Computed values

Cd1 Ge2 P4 Pb1 (I-4) was studied in PET-OMAD-S (machine-learned potential) (remark: doubtful: the cell and its end members may not have kept one structure), where its mixing energy relative to CdGeP2 and PbGeP2 in the I-42d structure equals 64.30 meV per atom.